Simulation summary

Calculations on tetragonal rutile SnO₂ with derived from the RPA on formation and cohesion (on r2SCAN's orbitals) yield a formation energy per O atom by the RPA of -2.93 eV.